Calculated properties

Calculations on cubic YScNi2 in Fm-3m with r²SCAN yield a shortest Sc–Ni distance of 2.83 angstrom and a shortest Y–Ni distance of 2.83 angstrom.
With r²SCAN, we obtain for tetragonal NbV5Rh2 in P-4m2 a nearest-neighbour V–V distance of 2.38 angstrom, a shortest Nb–V distance of 2.42 angstrom and a shortest V–Rh distance of 2.67 angstrom.
With r²SCAN, we obtain for triclinic La10MgGa9O30 in P-1 a shortest Ga–O distance of 1.92 angstrom, a shortest Mg–O distance of 2.03 angstrom and a shortest La–O distance of 2.41 angstrom.
Calculations on orthorhombic Sr2AlSi in Amm2 with r²SCAN yield a shortest Al–Si distance of 2.58 angstrom, a shortest Sr–Si distance of 3.33 angstrom and a shortest Sr–Al distance of 3.36 angstrom.
Calculations on monoclinic Na2CrUS4 in P2/m with r²SCAN yield a shortest Cr–S distance of 2.53 angstrom, a shortest U–S distance of 2.71 angstrom and a shortest Na–S distance of 2.80 angstrom.
Calculations on Hf2TiAlC in P4/mmm with r²SCAN yield a shortest Ti–C distance of 2.08 angstrom, a shortest Hf–C distance of 2.23 angstrom and a shortest Hf–Al distance of 3.05 angstrom.
With r²SCAN+U+rVV10, we obtain for triclinic AgCoF6 in P-1 a shortest Co–F distance of 1.77 angstrom and a shortest Ag–F distance of 1.94 angstrom.
Calculations on SrCa2Al4 in Immm with r²SCAN yield a nearest-neighbour Al–Al distance of 2.70 angstrom, a shortest Ca–Al distance of 3.23 angstrom and a shortest Sr–Al distance of 3.38 angstrom.
With r²SCAN, we obtain for Ca4GeSb in P4/mmm a shortest Ca–Ge distance of 3.08 angstrom and a shortest Ca–Sb distance of 3.22 angstrom.
Calculations on tetragonal Sc5GaAl4 in P4/mmm with r²SCAN yield a shortest Sc–Ga distance of 2.89 angstrom and a shortest Sc–Al distance of 2.91 angstrom.
With r²SCAN, we obtain for tetragonal Y4PtAg3 in P4/mmm a shortest Y–Pt distance of 3.03 angstrom and a shortest Y–Ag distance of 3.11 angstrom.
Calculations on tetragonal FeRh2Pt in I-4m2 with r²SCAN yield a shortest Fe–Pt distance of 2.70 angstrom, a shortest Fe–Rh distance of 2.70 angstrom and a nearest-neighbour Rh–Rh distance of 2.70 angstrom.
With r²SCAN, we obtain for B20 RhGe in P213 a shortest Rh–Ge distance of 2.41 angstrom.
Calculations on Ba2Ag5Au12 in R-3m with r²SCAN yield a nearest-neighbour Ag–Ag distance of 2.74 angstrom, a shortest Ag–Au distance of 2.79 angstrom and a shortest Ba–Au distance of 3.42 angstrom.
With r²SCAN+U+rVV10, we obtain for monoclinic KSrTiBr6 in Cc a shortest Ti–Br distance of 2.58 angstrom, a shortest Sr–Br distance of 3.08 angstrom and a shortest K–Br distance of 3.16 angstrom.
Calculations on monoclinic Pd4SnSi3 in Pm with r²SCAN yield a shortest Pd–Si distance of 2.42 angstrom and a shortest Pd–Sn distance of 2.64 angstrom.
Calculations on monoclinic La4GeP2Se in P2/m with r²SCAN+rVV10 yield a shortest La–P distance of 3.00 angstrom, a shortest La–Ge distance of 3.07 angstrom and a shortest La–Se distance of 3.09 angstrom.
Calculations on tetragonal Sc2MnPdC in P4/mmm with r²SCAN yield a shortest Mn–C distance of 1.92 angstrom, a shortest Sc–C distance of 2.25 angstrom and a shortest Sc–Pd distance of 2.96 angstrom.
Calculations on monoclinic Tl3PrS3 in P2_1/m with r²SCAN+rVV10 yield a shortest Pr–S distance of 2.82 angstrom and a shortest Tl–S distance of 2.93 angstrom.
Calculations on tetragonal Ba8Sb4OF2 in I4/mmm with r²SCAN+rVV10 yield a shortest Ba–O distance of 2.60 angstrom, a shortest Ba–F distance of 2.63 angstrom, a shortest Ba–Sb distance of 3.49 angstrom and a shortest Sb–F distance of 3.51 angstrom.
With r²SCAN, we obtain for rhombohedral In2AsSe in R-3m a shortest In–As distance of 2.81 angstrom and a shortest In–Se distance of 2.94 angstrom.
With r²SCAN+rVV10, we obtain for monoclinic C10H6N2O4Se2 in P2_1/c a shortest C–H distance of 1.09 angstrom, a shortest C–O distance of 1.21 angstrom, a nearest-neighbour C–C distance of 1.34 angstrom, a shortest C–N distance of 1.38 angstrom and a shortest C–Se distance of 1.88 angstrom.
With r²SCAN, we obtain for hexagonal TaMnGaC in P6_3mc a shortest Mn–C distance of 2.09 angstrom, a shortest Ta–C distance of 2.14 angstrom and a shortest Mn–Ga distance of 2.65 angstrom.
Calculations on Sc4MgRh2Cu in R-3m with r²SCAN yield a shortest Sc–Cu distance of 2.73 angstrom, a shortest Sc–Rh distance of 2.79 angstrom and a shortest Sc–Mg distance of 2.90 angstrom.
Calculations on Tl2NpF6 in Cmcm with r²SCAN yield a shortest Np–F distance of 2.18 angstrom and a shortest Tl–F distance of 2.83 angstrom.
Calculations on rhombohedral Li6AmO6 in R-3m with r²SCAN yield a shortest Li–O distance of 1.94 angstrom and a shortest Am–O distance of 2.08 angstrom.
With r²SCAN+rVV10, we obtain for Tl3Cr2PaSe6 in C2/m a shortest Cr–Se distance of 2.63 angstrom, a shortest Pa–Se distance of 2.79 angstrom and a shortest Tl–Se distance of 3.24 angstrom.
Calculations on Rb3CeY2O6 in C2/m with r²SCAN+U yield a shortest Y–O distance of 2.32 angstrom, a shortest Ce–O distance of 2.42 angstrom and a shortest Rb–O distance of 2.88 angstrom.
With r²SCAN, we obtain for tetragonal Mo4Rh5Zn in P4/mmm a shortest Rh–Zn distance of 2.63 angstrom and a shortest Mo–Rh distance of 2.67 angstrom.
With r²SCAN, we obtain for Ca2RuZn3 in R-3m a shortest Ru–Zn distance of 2.68 angstrom and a shortest Ca–Zn distance of 3.11 angstrom.
With r²SCAN, we obtain for cubic MgRhCu2 in F-43m a shortest Mg–Cu distance of 2.58 angstrom, a shortest Mg–Rh distance of 2.58 angstrom and a shortest Rh–Cu distance of 2.58 angstrom.
Calculations on ScHfPt in Pnma with r²SCAN yield a shortest Hf–Pt distance of 2.63 angstrom and a shortest Sc–Pt distance of 2.70 angstrom.